monoclinic BiC (C2/m, monoclinic) by r2SCAN+rVV10 => conventional cell volume (Z = 80) 3685 Å³, volume per atom 23.03 Å³
half-Heusler MgPtSn by r²SCAN => volume of the conventional unit cell (Z = 4) 249.7 Å³